First-principles data

When Ta2Si (I4/mcm) is calculated with r2SCAN+SOC, the unit cell volume is 191.9 Å³ and the number of atoms in the cell is 12.
When CaSbBr (Fmmm) is calculated with DFT (LDA), the volume of the conventional unit cell (24 atoms) is 655.1 Å³.
We ran SevenNet-0 (machine-learned potential) on Ni₂Co₂Ir₄Al₅Sc₃ (Pm) and found that its cell volume is 226.0 Å³, its number of formula units Z is 1 and its volume per atom is 14.13 Å³.
We ran DFT-PBE on TiSi₄C₅ (Imm2) and found that its unit cell volume (Z = 2) is 220.6 Å³.
We ran HSE06+D3(BJ) on In₂SeS (P2/m) and found that its conventional cell volume is 215.4 Å³ and its number of formula units Z is 2.
We ran DFT-r2SCAN on RuMg₂La₂ (C2/c) and found that its cell volume is 531.8 Å³ and its number of formula units Z is 4.
When HgClI (P-4m2) is calculated with PET-OMat-S+D3(BJ) (machine-learned potential), the unit cell volume (Z = 2) is 203.7 Å³ and the volume per atom is 33.95 Å³.
We ran DFT-r2SCAN on Sc₂PdO₄ (Immm) and found that its unit cell volume is 175.4 Å³ and its number of atoms in the cell is 14.
When Ba2Ag4Zn3In (P-4m2) is calculated with DFT-r2SCAN, the unit-cell volume is 241.8 Å³, the number of formula units Z is 1 and the volume per atom is 24.18 Å³.
We ran BEEF-vdW on K₂TeBr₄ (I4/mmm) and found that its cell volume V (Z = 2) is 545.6 Å³.
We ran HISS on Ru₂YSiP (I4mm) and found that its unit cell volume is 156.2 Å³ and its number of atoms in the cell is 10.
When CaVCrB6 (Imm2) is calculated with DFT-PBEsol, the volume of the conventional unit cell is 166.7 Å³ and the number of formula units Z is 2.
When AgGeNO (Pmc2₁) is calculated with MACE-MPA-0 (machine-learned potential), the unit cell volume (Z = 2) is 125.9 Å³.
We ran DFT-r2SCAN on ErPm₃ (P6₃/mmc) and found that its unit cell volume is 275.4 Å³ and its number of atoms in the cell is 8.
We ran CHGNet 0.3.0 (machine-learned potential) on Mg3SSeTe (P3m1) and found that its conventional cell volume is 166.9 Å³ and its number of formula units Z is 1.
We ran PET-OMat-S (machine-learned potential) on InAuYLi (F4̄3m) and found that its cell volume (16 atoms) is 323.3 Å³.
We ran vdW-DF2 on Sn₈Cu₃Au₅ (P2/m) and found that its unit cell volume is 418.2 Å³, its number of atoms in the cell is 16 and its volume per atom is 26.14 Å³.
We ran DFT-HSE06 on BaSi₃O₇ (P2₁) and found that its cell volume is 335.9 Å³ and its number of atoms in the cell is 22.
We ran PET-OMat-S (machine-learned potential) on Zn₃CuSr (Cmcm) and found that its unit cell volume (20 atoms) is 402.1 Å³.
We ran DFT-PBEsol on L10 ZnPt and found that its conventional cell volume (2 atoms) is 27.90 Å³.
We ran SevenNet-0 (machine-learned potential) on USbBi (P4/nmm) and found that its unit-cell volume (6 atoms) is 172.8 Å³.
When AgPt₄ (R3̄m) is calculated with DFT-r2SCAN, the conventional cell volume (hexagonal axes) is 233.7 Å³, the number of atoms in the cell is 15 and the volume per atom is 15.58 Å³.
We ran r2SCAN+U on Y3VO5(OH)3 (P21/m) and found that its unit cell volume is 324.9 Å³ and its number of atoms in the cell is 30.
When Bi₂In₃AgAu₃ (C222₁) is calculated with DFT-PBEsol, the volume of the unit cell is 881.1 Å³ and the number of formula units Z is 4.